1. KLi3SiS4 (space group P-1, no. 2): DFT-r2SCAN ⟨q_Bader⟩(K) 0.84 e, ⟨q_Bader⟩(Li) 0.89 e, ⟨q_Bader⟩(Si) 2.71 e, ⟨q_Bader⟩(S) -1.55 e
2. In2WO6 (space group P2_12_12_1, no. 19): DFT-HSE06 calculated direct gap Eg^dir 4.20 eV, calculated band gap with SOC 4.12 eV, calculated min. direct gap (incl. SOC) 4.12 eV
3. TiNbMo2 (space group Fm-3m, no. 225): DFT-r2SCAN intraband plasma frequency 7.70 eV, square root of the mean-square Fermi velocity 5.67 ×10⁵ m/s, λ × ρ0 5.22 ×10⁻¹⁶ Ω m²
4. KFePt2O6 (space group P-31m), temperature: 300: r2SCAN+U (remark: without scattering by spins) largest principal value of the r2SCAN+U BTE lattice thermal conductivity tensor at 300 K 8.41 W/mK, κl,avg (300 K, isotopically pure, BTE, r²SCAN+U) 5.97 W/mK, r2SCAN+U phonon thermal conductivity in the a direction at 300 K from Boltzmann transport theory 8.41 W/mK, b-axis κL at 300 K from the phonon BTE with r2SCAN+U 8.41 W/mK, c-axis lattice thermal conductivity at 300 K from the Boltzmann transport equation with r2SCAN+U 0.99 W/mK